First-principles data

At the DFT (PBE) level, Au2BiInY2 (I-42d, No. 122) shows a cell volume V of 636.0 Å³ and a number of formula units Z of 4.
At the DFT (r2SCAN) level, Pd4BH2 (Cmmm) shows a unit-cell volume of 151.8 Å³ and a number of formula units Z of 2.
According to DFT (r2SCAN), Al2Fe3Ge (P-3m1, No. 164) has a volume of the unit cell of 73.20 Å³ and a number of atoms in the cell of 6.
According to optB88-vdW, NbReS2Se2 (P-6m2, No. 187) has a unit-cell volume of 123.9 Å³ and a number of atoms in the cell of 6.
At the r²SCAN+U level, SnV9O25 (P-1) shows a cell volume (70 atoms) of 876.4 Å³.
According to hybrid DFT (HSE06), BaNbO2N (P4mm) has a unit cell volume of 73.30 Å³ and a number of atoms in the cell of 5.
At the HSE06+D3 level, CsErZnTe3 (Cmcm) shows a unit cell volume (24 atoms) of 799.0 Å³.
According to DFT (PBE), AlO3Sc perovskite (Pnma, No. 62) has a conventional cell volume of 190.6 Å³ and a number of formula units Z of 4.
At the PET-MAD-S 1.6 (machine-learned potential) level, PdTe2 (Pa-3, No. 205) shows a unit cell volume (Z = 4) of 303.5 Å³.
At the DFT (r2SCAN) level, Hg3Na2S4 (Pbca, No. 61) shows a cell volume V of 865.1 Å³ and a number of formula units Z of 4.
At the DFT (r2SCAN) level, Sr2Fe3As4 (P2/c) shows a unit-cell volume (18 atoms) of 390.8 Å³.
According to DFT (r2SCAN), MnO5Sr4 (R-3m, No. 166) has a cell volume V (hexagonal axes, 60 atoms) of 942.0 Å³.
At the DFT (PBEsol) level, Al4CoCu2Ir (Cmm2, No. 35) shows a cell volume (16 atoms) of 203.5 Å³.
According to DFT (r2SCAN), IrInSn3 (Pmma) has a unit cell volume of 244.5 Å³, a number of formula units Z of 2 and a volume per atom of 24.45 Å³.
At the DFT (r2SCAN) level, Zr3CoNi2Al3 (P-62m) shows a cell volume V of 141.9 Å³ and a number of formula units Z of 1.
According to hybrid DFT (HSE06), F3Np (P63/m, No. 176) has a conventional cell volume of 129.6 Å³ and a number of atoms in the cell of 8.
According to DFT (r2SCAN), Cd3ZnSeSTe2 (Cm) has a unit cell volume of 468.7 Å³ and a number of formula units Z of 2.
According to AM05, Ag3Sb11 (Cm) has a cell volume of 933.3 Å³ and a number of atoms in the cell of 28.
At the hybrid DFT (HSE06) level, La2ScInO6 (P21/c) shows a unit cell volume of 272.5 Å³ and a number of formula units Z of 2.
According to rVV10, LiBiBr4 (R-3m) has a volume of the unit cell (hexagonal axes, Z = 3) of 514.7 Å³.
At the DFT (r2SCAN) level, Ag2RhY8 (C2/m, No. 12) shows a unit cell volume of 598.8 Å³ and a number of atoms in the cell of 22.
At the DFT (PBEsol) level, IrMoNbZr (F-43m, No. 216) shows a cell volume of 266.7 Å³ and a number of atoms in the cell of 16.
At the r²SCAN+rVV10 level, KZnInCl4 (P21/m) shows a unit cell volume of 384.0 Å³ and a number of formula units Z of 2.
According to DFT (r2SCAN), Mg16MoAl12 (R3m) has a volume of the conventional unit cell (hexagonal axes, Z = 3) of 1675 Å³.